[r²SCAN] ClCs₂O₇ (space group Imm2, #44): conventional cell volume = 385.4 Å³, number of formula units Z = 2
[r²SCAN] Y3InS2 (space group P63/mmc): unit cell volume = 286.8 Å³, number of atoms in the cell = 12